Compound & Symmetry & Case & Functional & Result \\
\hline
Sr3CuGa2 & C2/c & (130) surface & DFT (r2SCAN) & γ$_{surf}$ 0.56 J m-2 \\
PdAg7 & Fm-3m & on the lattice of PdZn7 & DFT (r2SCAN) & mean NN distance 2.699 angstrom; mean distance between the silver site and the 12 closest atoms 2.699 angstrom \\